Calculations on orthorhombic Ti2Ta2CoRu3Al8 (Fmm2, no. 42) with r2SCAN yield a unit-cell volume (64 atoms) of 986.9 Å³ and a volume per atom of 15.42 Å³.

Calculations on orthorhombic Er2HfO4Br2 (Ccce, no. 68) with PBE yield a unit cell volume of 682.6 Å³ and a number of formula units Z of 4.

With PBEsol, we obtain for monoclinic KNaYScS4 (P2/m, no. 10) a cell volume (8 atoms) of 181.1 Å³.

Calculations on CdN6 (P21/c) with PET-OMat-S+D3(BJ) (machine-learned potential) yield a cell volume V (Z = 4) of 429.1 Å³.

Calculations on tetragonal Zr3MoC4 (I4/mmm, no. 139) with r2SCAN+SOC yield a unit-cell volume of 196.2 Å³, a number of formula units Z of 2 and a volume per atom of 12.26 Å³.

With r2SCAN, we obtain for orthorhombic YZr3 (Cmcm, no. 63) a unit cell volume (16 atoms) of 405.1 Å³.

With SevenNet-0+D3(BJ) (machine-learned potential), we obtain for CuAu-ordered GaInSb2 (P-4m2, no. 115) a cell volume V of 127.3 Å³, a number of formula units Z of 1 and a volume per atom of 31.83 Å³.

With LDA, we obtain for BiTeS2 (C2) a conventional cell volume of 447.2 Å³ and a number of formula units Z of 4.

With PET-OMAD-S (machine-learned potential), we obtain for ZrN (I4/mmm) a volume of the conventional unit cell of 47.11 Å³ and a number of atoms in the cell of 4.

With PET-MAD-S 1.6 (machine-learned potential), we obtain for hexagonal TiPtIn (P63/mmc, no. 194) a cell volume V (6 atoms) of 103.8 Å³.

With HSE06+D3, we obtain for monoclinic C3H3ClN2O3 (P21/m, no. 11) a volume of the conventional unit cell of 280.7 Å³ and a number of formula units Z of 2.

With rev-vdW-DF2, we obtain for monoclinic TiPt2Se5Te (Cm, no. 8) a conventional cell volume (Z = 2) of 416.8 Å³.